Simulation summary

An O vacancy ($\mathrm{V_{O}}$) in Mg$_2$(BO$_3$)F (space group Pnma) (on the 4c site with fractional coordinates (0.03, 0.25, 0.86)) was studied in r2SCAN with HSE06 band edges (remark: further charges may be stable), where its photoluminescence linewidth at room temperature for recombination of a valence-band hole with the defect in charge state 0 equals 0.96 eV. ZrTaIr$_2$ (space group Amm2) was studied in r²SCAN (remark: metallic, and in good metals electrons carry most of the heat), where its ratio of bulk to shear moduli (K/G) equals 3.14, its longitudinal acoustic velocity equals 4.61 km/s, its shear sound velocity equals 2.18 km/s, its mean acoustic wave velocity equals 2.46 km/s, its Θ$_D$ equals 283 K and its theoretical minimum κ$_L$ equals 0.75 W/(m K).